Formula, Symmetry, Theory, Total spin moment per formula unit [μB]
Sr3Cu2As2F2, "R-3m, No. 166", r2SCAN, 0.00
A-site-ordered perovskite LaCu3Cr4O12, -, r²SCAN+U, 0.00
Na2SrMnBr6, R3, r²SCAN+U+rVV10, 5.0
Cd2MnWO6, "R3, No. 146", r²SCAN+U, 0.00